[DFT-r2SCAN] AsNa2PS4 (space group P1, triclinic), uniaxial strain ∥ [001]: -1%: largest As–ligand distance in the first coordination shell = 2.357 angstrom